Calculated properties

r2SCAN+rVV10 run on ZnCo3Dy3 (space group Cmcm) finished: conventional cell volume = 516.9 Å³, number of atoms in the cell = 28, volume per atom = 18.46 Å³
PET-OMat-S (machine-learned potential) run on SnPbMgS3 (space group P3m1) finished: unit cell volume (6 atoms) = 139.4 Å³
DFT (r2SCAN) run on Mo4BSi (space group P4/mcc) finished: conventional cell volume = 159.1 Å³, number of atoms in the cell = 12, volume per atom = 13.26 Å³
DFT (LDA) run on Sn2Ag2Sr (space group I4/mmm) finished: unit cell volume (Z = 2) = 238.7 Å³
MACE-MPA-0 (machine-learned potential) run on AlAuNb (space group P6_3/mmc) finished: volume of the unit cell = 100.7 Å³, number of formula units Z = 2, volume per atom = 16.79 Å³
DFT (r2SCAN) run on AlGaCu (space group R-3m) finished: volume of the conventional unit cell (hexagonal axes) = 282.2 Å³, number of atoms in the cell = 18
AM05 run on Ga2InP3 (space group Imm2) finished: unit cell volume (12 atoms) = 265.8 Å³
hybrid DFT (HSE06) run on NaCs2SbO4 (space group I-4) finished: unit cell volume = 354.1 Å³, number of atoms in the cell = 16
PET-MAD-S 1.6 (machine-learned potential) run on AlGaIn4Sb6 (space group P3m1) finished: unit cell volume (12 atoms) = 396.2 Å³, volume per atom = 33.02 Å³
r2SCAN+rVV10 run on wurtzite SiC finished: unit cell volume = 41.24 Å³, number of atoms in the cell = 4
DFT (PBE) run on CO2 (space group Fd-3m) finished: cell volume = 255.7 Å³, number of formula units Z = 8
PET-OMat-S+D3(BJ) (machine-learned potential) run on Cd3PbSe4 (space group Cm) finished: unit cell volume = 460.4 Å³, number of formula units Z = 2, volume per atom = 28.77 Å³
PET-MAD-S 1.6 (machine-learned potential) run on IrScLa (space group P4/nmm) (remark: doubtful: it relaxed to a cell whose proportions differ from the given one's by over 8%) finished: volume of the unit cell = 141.8 Å³, number of formula units Z = 2
DFT (PBEsol) run on MgZnSn2As4 (space group I-4) finished: unit cell volume (16 atoms) = 419.8 Å³, volume per atom = 26.24 Å³
BLYP run on NbTaAg6S8 (space group P-4m2) finished: volume of the conventional unit cell = 510.6 Å³, number of formula units Z = 1
r2SCAN+rVV10 run on Fr6H5Br (space group C2/m) finished: unit cell volume (Z = 2) = 869.3 Å³
DFT (r2SCAN) run on Ga2Ir3La (space group P6/mmm) finished: unit-cell volume = 323.5 Å³, number of formula units Z = 3
DFT (r2SCAN) run on MgB4 (space group Pnma) finished: unit cell volume = 177.2 Å³, number of formula units Z = 4
DFT (r2SCAN) run on BaCuAuO4 (space group C2/m) finished: volume of the unit cell (Z = 2) = 231.8 Å³
rVV10 run on PtCuAl2 (space group I4/mmm) finished: unit cell volume (8 atoms) = 114.4 Å³
DFT (LDA) run on CdLiKS2 (space group C2/m) finished: unit cell volume (20 atoms) = 461.4 Å³
DFT (r2SCAN) run on Ga3PAsBi (space group Imm2) finished: volume of the conventional unit cell (Z = 2) = 295.5 Å³
MS-B86bl run on RhZr2Mg (space group P4mm) finished: cell volume V = 79.11 Å³, number of formula units Z = 1
DFT (r2SCAN) run on Al4Co5Fe (space group P4/mmm) finished: unit cell volume (Z = 1) = 113.8 Å³